DFT results

Ba8Ge7O20(CO4) (P1)
functional: DFT-HSE06
magnetic moment: 0.00 μB/formula unit

ZrSn2Se4 (Pbam)
functional: DFT-r2SCAN
magnetic moment: 0.00 μB/formula unit

Mg11CoMo12O48 (C2)
functional: r2SCAN+U
remark: the magnetic order is undecided
magnetic moment: 3.00 μB/formula unit

NbCo (Pm-3m)
functional: SCAN
magnetic moment: 1.88 μB/formula unit

Al(OH)F2 (C2)
functional: DFT-r2SCAN
magnetic moment: 0.00 μB/formula unit

lutetium oxybromide (P4/nmm)
functional: r2SCAN+rVV10
magnetic moment: 0.00 μB/formula unit

Pd3TlH (Pm-3m)
functional: r2SCAN+rVV10
magnetic moment: 0.00 μB/formula unit

HfCuGeAs (P4/nmm)
functional: DFT-r2SCAN
magnetic moment: 0.00 μB/formula unit

Y5TaWO12 (C2)
functional: DFT-r2SCAN
magnetic moment: 0.00 μB/formula unit

KScO2 (R-3m)
functional: DFT-r2SCAN
magnetic moment: 0.00 μB/formula unit

SrMo2(PO4)3 (R-3c)
functional: DFT-r2SCAN
magnetic moment: 5.00 μB/formula unit

V7S8 (C2)
functional: DFT-r2SCAN
magnetic moment: 0.00 μB/formula unit

V2W2O11 (P212121)
functional: r2SCAN+U
magnetic moment: 0.00 μB/formula unit

yttrium nickelate (Pnma)
functional: DFT-r2SCAN
magnetic moment: 1.0 μB/formula unit

Ag2Co6CuIrAl6 (I4mm)
functional: EV93
remark: another spin order may be lower
magnetic moment: 8.60 μB/formula unit

CoZnV2O7 (C2)
functional: PBE+U
magnetic moment: 0.00 μB/formula unit

Ca4WSb4O13 (P4/m)
functional: r2SCAN+rVV10
magnetic moment: 0.00 μB/formula unit

MnCoGe (P63/mmc)
functional: DFT-r2SCAN
magnetic moment: 4.35 μB/formula unit

Lu3Th (P63/mmc)
functional: DFT-r2SCAN
remark: the magnetic order is undecided
magnetic moment: 0.91 μB/formula unit

K6ZnAs2Te (R-3m)
functional: r2SCAN+rVV10
magnetic moment: 0.00 μB/formula unit

DyCo3NiC (P6/mmm)
functional: DFT-r2SCAN
remark: 4f moments left out; the magnetic order is undecided
magnetic moment: 1.99 μB/formula unit

MnCoGa (I4mm)
functional: DFT-PBEsol
magnetic moment: 4.21 μB/formula unit

manganese difluoride (P-6m2)
functional: r2SCAN+U
magnetic moment: 0.00 μB/formula unit

tetrasodium orthosilicate (P-421c)
functional: DFT-PBE
magnetic moment: 0.00 μB/formula unit

Na4Np3PuS8 (R-3m)
functional: DFT-r2SCAN
magnetic moment: 17.00 μB/formula unit

1T-tantalum diselenide
functional: optB86b-vdW
magnetic moment: 0.00 μB/formula unit

LaGeBi (Cmcm)
functional: DFT (LDA)
magnetic moment: 0.00 μB/formula unit

W2O5(SO4) (P21/c)
functional: HSE06+D3
magnetic moment: 0.00 μB/formula unit

CaZn3Ti4O12 (Im-3)
functional: r2SCAN+U
magnetic moment: 0.00 μB/formula unit

gallium ferrite (R3m)
functional: r2SCAN+U
magnetic moment: 0.00 μB/formula unit

CoNiAl2 (P4/mmm)
functional: DFT (LDA)
magnetic moment: 0.44 μB/formula unit

gadolinium aluminate (P3m1)
functional: PBE+U
remark: another spin order may be lower
magnetic moment: 7.0 μB/formula unit